DFT results

ordered Mg0.2Zn0.8O (space group No. 119); r2SCAN+rVV10; atomic volume: 11.7 Å³ per atom
Cd(0001) on MoB(112) (α-MoB structure); r2SCAN+rVV10; separation work: 1.88 J m-2; effective work of adhesion min(W_sep, 2γ_metal): 0.92 J m-2; Young–Dupré contact angle: 0 °; metal–substrate distance: 2.17 Å
ordered CdTe0.5Se0.5 (space group No. 115); r2SCAN+rVV10; average phonon frequency of the Cd atoms: 97 cm-1; average phonon frequency of the Te atoms: 111 cm-1; average phonon frequency of the Se atoms: 142 cm-1
La2Y3Pt4 (space group P21/c); DFT (r2SCAN); electron occupation of the 5d subshell per platinum atom: 9.0; occupied Pt 5d band centre relative to E_F: -3.59 eV
LaMg4Cu (0001) (space group No. 189), outermost layer 3 Mg, subsurface LaMgCu; DFT (r2SCAN); vacuum work function: 3.57 eV
CoO2 (space group C2/m); spin-polarised G0W0 from HSE06; onset of empty d states above E_C in HSE06-based G0W0: 0.00 eV
Cu2BeSnTe4 (space group I-4), at 600 K; r2SCAN+rVV10; κ_L ∥ a (within one 100 nm grain): 2.5 W/(m·K); lattice contribution to the thermal conductivity along b within one grain of size 100 nm: 2.5 W/(m·K); lattice contribution to the thermal conductivity along c within one grain of size 100 nm: 2.0 W/(m·K)
Sr3LaCu2O8 (space group Amm2), neutral La vacancy, La-rich; DFT (r2SCAN); E_f (unrelaxed): 13.95 eV; change in total magnetization: 0.0 μ_B
InCrCl2F (space group No. 123); r2SCAN+U; calculated band-gap energy: 0.13 eV
CuGaTeS (space group No. 9); DFT (r2SCAN) (remark: signs depend on the cell's orientation); piezoelectric constant d31: 0.9 pC/N; piezoelectric constant d32: -0.9 pC/N; piezoelectric constant d33: 0.0 pC/N; piezoelectric constant d35: 0.0 pC/N
MgNi2Ir (space group No. 65); DFT (r2SCAN); atomic volume: 12.6 Å³ per atom
Rh2In2Sn (space group No. 164); G0W0 from r2SCAN; G0W0 quasiparticle lifetime of electrons 2 eV above the Fermi level: 12.5 fs; G0W0 electron inelastic scattering length at 2 eV: 8.1 nm; G0W0 electron inelastic scattering length at 5 eV: 2.83 nm; quasihole lifetime at 2 eV from one-shot GW: 5.4 fs; hot-hole inelastic mean free path λ_h at 2 eV from one-shot GW: 1.1 nm